| Crystal | Symmetry | experiment | Method | Result |
|---|---|---|---|---|
| CdMgRb2As2 | P-4m2 | - | r2SCAN+rVV10 | G 16.9 GPa; tensile modulus 42.4 GPa; ν 0.26; crystal density 4.46 g/cm³; inverse volume compressibility 28.6 GPa; universal anisotropy index A^U 1.0 |
| BiSn4In | C2/m | - | r2SCAN | G 6.8 GPa; tensile modulus 19.1 GPa; ν 0.41; crystal density 7.79 g/cm³; inverse volume compressibility 27.6 GPa; universal anisotropy index A^U 6.2 |
| V2SiO4 | Fd-3m | - | r2SCAN+U | G 109 GPa; tensile modulus 277 GPa |
| Sc6Se5 | C2/m | - | r2SCAN | G 38.0 GPa; tensile modulus 98.0 GPa; ν 0.29; crystal density 4.72 g/cm³; inverse volume compressibility 77.8 GPa; universal anisotropy index A^U 0.99 |
| Ag2PtBa | R3m | - | r2SCAN | G 20.3 GPa; tensile modulus 54.0 GPa; ν 0.33; crystal density 8.78 g/cm³; inverse volume compressibility 50.9 GPa; universal anisotropy index A^U 2.2 |
| HoCdRhO4 | Imma | - | r2SCAN | G 35.5 GPa; tensile modulus 98.0 GPa; ν 0.38; crystal density 7.85 g/cm³; inverse volume compressibility 129 GPa; universal anisotropy index A^U 1.4 |
| Ga2Ta5C3 | R-3m | - | r2SCAN | G 142 GPa; tensile modulus 354 GPa |
| YMg3Cu | Cmmm | - | r2SCAN | G 26.5 GPa; tensile modulus 68.0 GPa; ν 0.28; crystal density 3.43 g/cm³; inverse volume compressibility 52.3 GPa; universal anisotropy index A^U 3.3 |
| B6O3N4 | P63/m | - | r2SCAN | G 69 GPa; tensile modulus 168 GPa |
| SrMg(CO3)2 | R-3 | - | r2SCAN+rVV10 | G 39 GPa; tensile modulus 103 GPa |
| V2SiC | P63/mmc | - | r2SCAN | G 132 GPa; tensile modulus 330 GPa |
| Ga2IrY2 | C2/m | - | r2SCAN | G 44.8 GPa; tensile modulus 116 GPa; ν 0.29; crystal density 8.02 g/cm³; inverse volume compressibility 93.2 GPa; universal anisotropy index A^U 0.51 |
| KAlMo2O8 (potassium aluminum molybdate) | P-3m1 | density = 3.4 g/cm³ (X-ray density) | r2SCAN | G 30.8 GPa; tensile modulus 75.0 GPa; ν 0.22; crystal density 3.42 g/cm³; inverse volume compressibility 34.0 GPa; universal anisotropy index A^U 1.4 |
| Zn2Ni9Ti | P4/mmm | - | r2SCAN | G 90.9 GPa; tensile modulus 237 GPa; ν 0.30; crystal density 8.78 g/cm³; inverse volume compressibility 200 GPa; universal anisotropy index A^U 1.2 |
| Ga2Ca3Ge2 | C2/m | - | r2SCAN | G 35.8 GPa; tensile modulus 86.7 GPa; ν 0.21; crystal density 3.99 g/cm³; inverse volume compressibility 48.5 GPa; universal anisotropy index A^U 0.52 |
| BaSi5PN9 | Cm | - | r2SCAN | G 112 GPa; tensile modulus 280 GPa |
| AgAlCl4 | I-4 | - | r2SCAN+rVV10 | G 3.2 GPa; tensile modulus 8.9 GPa; ν 0.39; crystal density 2.88 g/cm³; inverse volume compressibility 13.1 GPa; universal anisotropy index A^U 2.2 |
| Cs3HS2O8 | C2/m | - | r2SCAN | G 10.5 GPa; tensile modulus 27.4 GPa; ν 0.30; crystal density 3.87 g/cm³; inverse volume compressibility 22.4 GPa; universal anisotropy index A^U 1.6 |
| CdMnGeO4 | Pnma | - | r2SCAN+U+rVV10 | G 37 GPa |
| GaEuGe | P63/mmc | - | r2SCAN | G 43.5 GPa; tensile modulus 104 GPa; ν 0.19; crystal density 7.04 g/cm³; inverse volume compressibility 52.8 GPa; universal anisotropy index A^U 0.52 |
| CaAgGa3 | I4mm | - | r2SCAN | G 26.0 GPa; tensile modulus 68.8 GPa; ν 0.32; crystal density 5.95 g/cm³; inverse volume compressibility 63.1 GPa; universal anisotropy index A^U 0.66 |
| AlSr3N3 | P63/m | - | r2SCAN | G 38 GPa; tensile modulus 94 GPa |
| Pt3VCa2Si4 | P-4m2 | - | r2SCAN | G 47.3 GPa; tensile modulus 126 GPa; ν 0.34; crystal density 7.86 g/cm³; inverse volume compressibility 127 GPa; universal anisotropy index A^U 0.23 |
| Ru5FeTa2B2 | P4/mbm | - | r2SCAN | G 157 GPa; tensile modulus 398 GPa; ν 0.27; crystal density 12.4 g/cm³; inverse volume compressibility 290 GPa; universal anisotropy index A^U 0.02 |
| AuPt4Ca5 | P4/mmm | - | r2SCAN | G 32.4 GPa; tensile modulus 84.6 GPa; ν 0.31; crystal density 9.15 g/cm³; inverse volume compressibility 72.4 GPa; universal anisotropy index A^U 0.06 |
| Sn3In3Ca2 | Pmmm | - | r2SCAN | G 15.2 GPa; tensile modulus 41.0 GPa; ν 0.35; crystal density 6.18 g/cm³; inverse volume compressibility 45.9 GPa; universal anisotropy index A^U 0.11 |
| ZnPtPdTi | I-4m2 | - | r2SCAN | G 69.4 GPa; tensile modulus 186 GPa; ν 0.34; crystal density 11.8 g/cm³; inverse volume compressibility 192 GPa; universal anisotropy index A^U 1.6 |
| ScFeSr2O5 | Cmc21 | - | r2SCAN+U | G 62.0 GPa; tensile modulus 157 GPa; ν 0.26; crystal density 4.91 g/cm³; inverse volume compressibility 108 GPa; universal anisotropy index A^U 0.22 |
| GaZn5 | P-62m | - | PBEsol | G 6 GPa; tensile modulus 17 GPa |
| BiAgPd2 | Fm-3m | - | r2SCAN | G 24 GPa; tensile modulus 68 GPa |
| Cu3Mg | P63/mmc | - | r2SCAN | G 37.8 GPa; tensile modulus 102 GPa; ν 0.34; crystal density 6.87 g/cm³; inverse volume compressibility 108 GPa; universal anisotropy index A^U 0.52 |
| Fe4Zr3Si4 | Immm | - | r2SCAN | G 96.1 GPa; tensile modulus 238 GPa; ν 0.24; crystal density 6.24 g/cm³; inverse volume compressibility 152 GPa; universal anisotropy index A^U 0.23 |